Computed values

- CeCoGe in P4/nmm: PBEsol ⟨γ⟩_Wulff 1.03 J/m², dominant facet family's share of the equilibrium crystal shape (ECS) area 38 %, ECS flatness 1.832, elongation of the Wulff shape 1, sphericity Ψ of the equilibrium particle shape 0.86, energy of formation for a particle 5 nanometres in size -0.414 eV atom⁻¹
- Sc3Bi2Te in P-62m: r2SCAN+rVV10 ⟨γ⟩_Wulff 1.00 J/m², dominant facet family's share of the equilibrium crystal shape (ECS) area 50 %, ECS flatness 1, elongation of the Wulff shape 1.06, sphericity Ψ of the equilibrium particle shape 0.95, energy of formation for a particle 5 nanometres in size -0.837 eV atom⁻¹
- TiV2W in Fm-3m, face: (1 0 0): r2SCAN ⟨γ⟩_Wulff 2.56 J/m², ECS flatness 1, elongation of the Wulff shape 1, sphericity Ψ of the equilibrium particle shape 0.98, energy of formation for a particle 5 nanometres in size 0.270 eV atom⁻¹, area fraction of {100} facets in the Wulff shape 5 %
- HfNb2Mo in F-43m: r2SCAN ⟨γ⟩_Wulff 2.23 J/m², dominant facet family's share of the equilibrium crystal shape (ECS) area 42 %, ECS flatness 1, elongation of the Wulff shape 1, sphericity Ψ of the equilibrium particle shape 0.97, energy of formation for a particle 5 nanometres in size 0.353 eV atom⁻¹
- CaHgSn2P2 in P-3m1, face: (0 0 1): r2SCAN+rVV10 ⟨γ⟩_Wulff 0.38 J/m², dominant facet family's share of the equilibrium crystal shape (ECS) area 37 %, ECS flatness 1.67, elongation of the Wulff shape 1, energy of formation for a particle 5 nanometres in size -0.387 eV atom⁻¹, area fraction of {0001} facets in the Wulff shape 37 %